First-principles data

| Crystal | Space group | Functional | Result |
|---|---|---|---|
| Hf4GeSb7 | Pm | r2SCAN | unit cell volume (Z = 1) 277.1 Å³ |
| ZrSc2B6 | R-3m | PBEsol | conventional cell volume (hexagonal axes, 27 atoms) 268.3 Å³; volume per atom 9.936 Å³ |
| lutetium copper sulfide LuCuS₂ | P3m1, no. 156 | r2SCAN | unit-cell volume 77.48 Å³; number of formula units Z 1 |
| CsK2TlCl4 | P2/m | HSE06 | conventional cell volume 282.8 Å³; number of formula units Z 1; volume per atom 35.35 Å³ |
| lithium chromium oxide LiCrO₂ | C2/m, no. 12 | PBEsol | volume of the conventional unit cell (Z = 2) 67.77 Å³ |
| Ru-Rh compound Ru₅Rh | C2/m, no. 12 | SevenNet-0 (machine-learned potential) | volume of the unit cell (24 atoms) 336.8 Å³ |
| CoNi2Hg | P4/mmm | PET-OMat-S (machine-learned potential) | cell volume V (Z = 1) 53.39 Å³; volume per atom 13.35 Å³ |
| Ga3AlP4 | Cm | SevenNet-0 (machine-learned potential) | volume of the conventional unit cell 333.9 Å³; number of formula units Z 2; volume per atom 20.87 Å³ |
| cobalt chromium iodide Co₂CrI₆ | Pnnm, no. 58 | r2SCAN+U+rVV10 | conventional cell volume (18 atoms) 574.2 Å³ |
| magnesium zinc hafnium oxide Mg₃Zn₃HfO₈ | C2/m, no. 12 | r2SCAN+D3(BJ) | volume of the unit cell 313.4 Å³; number of formula units Z 2 |
| NbSn₄S₆Se₄ | P3m1, no. 156 | optB88-vdW | unit-cell volume (Z = 1) 364.8 Å³ |
| vacancy-ordered double perovskite Rb₂SnCl₆ | - | BLYP | unit cell volume 1207 Å³; number of atoms in the cell 36 |